Compound & Symmetry & Case & Method & Work function [eV] \\
\hline
hexagonal IrB$_3$ & P6$_3$/mmc, hexagonal & (10$\bar{1}$2) face & DFT (r2SCAN) & 4.83 \\
Zr2Zn & I4/mmm & (116) surface & DFT (r2SCAN) & 3.48 \\
Ti2TaAl3 & Cmmm & (010) surface, 17.8 Å film & MS-B86bl & 3.83 \\
monoclinic AuAg$_3$ & C2/m, monoclinic & (010) face, 7.2 Å thick film & r²SCAN+D3(BJ) & 4.35 \\
orthorhombic Pr$_2$Ni$_2$Sn & Immm, orthorhombic & (011) face, PrNi-terminated, with Sn beneath & DFT (r2SCAN) & 2.55 \\
hexagonal CaRh$_3$B$_2$ & P6/mmm, hexagonal & (11$\bar{2}$0) face, CaRhB$_2$-terminated, with 2 Rh beneath & DFT (r2SCAN) & 3.29 \\
ScZrNi4Al2 & P-6m2 & (0001) surface, ending in Ni over Al & DFT (r2SCAN) & 4.34 \\
Ti5S8 & C2/m & (11-1) surface & DFT (r2SCAN) & 4.76 \\
Sb4STe5 & - & neutral Sb vacancy (next to 2 S and 4 Te) in a sheet, 40-atom cell & DFT-LDA & 4.51 \\
hexagonal Sc$_3$ZnAl$_3$Ge$_2$ & P$\bar{6}$2m, hexagonal & (11$\bar{2}$0) face, terminated by half a plane of Al, with ZnGe$_2$ beneath & DFT (r2SCAN) & 4.34 \\
TaRh2Zn & I4/mmm & (100) surface, 8.1 Å film & hybrid DFT (HSE06) & 4.47 \\
hexagonal HfMoP & P$\bar{6}$2m, hexagonal & (10$\bar{1}$0) face & r²SCAN+rVV10 & 3.99 \\
TiPd4 & I4/m & (001) surface, 7.7 Å film & DFT (r2SCAN) & 4.67 \\
hexagonal Mn$_3$Ir & P6$_3$/mmc, hexagonal & (20$\bar{2}$1) face & DFT (r2SCAN) & 4.42 \\
tetragonal Nb$_5$Pd$_4$P$_4$ & I4/m, tetragonal & (110) face, Pd-terminated, with Pd beneath & DFT (r2SCAN) & 4.10 \\
cubic NbIr$_3$ & Pm$\bar{3}$m, cubic & (100) face, terminated by 2 Ir, with NbIr beneath & DFT (r2SCAN) & 4.95 \\
Ni2CuSb & Fm-3m & (110) surface, 10.4 Å film & DFT-LDA & 4.91 \\
hexagonal Tb$_6$FeBi$_2$ & P$\bar{6}$2m, hexagonal & (0001) face, Tb$_3$Fe-terminated, with Tb$_3$Bi$_2$ beneath & r²SCAN+rVV10 & 2.90 \\
tetragonal LaCu$_2$In$_2$ & P4/nmm, tetragonal & (103) face & r²SCAN+rVV10 & 3.94 \\
TaCrMn & Imma & (011) surface, ending in Ta over Mn & DFT (r2SCAN) & 4.42 \\
hexagonal MgNi$_3$Si$_2$ & P6$_3$/mmc, hexagonal & (0001) face, nonmagnetic calculation & DFT (r2SCAN) & 3.18 \\
cubic ScNiAs & F$\bar{4}$3m, cubic & (100) face, nonmagnetic calculation & DFT (r2SCAN) & 3.43 \\
monoclinic La$_3$RuTe & C2/m, monoclinic & (010) face, 8.6 Å thick film & N12 & 2.57 \\
Ta4ZnGaC2 & P-6m2 & (11-20) surface, 6.2 Å film & hybrid DFT (HSE06) & 3.68 \\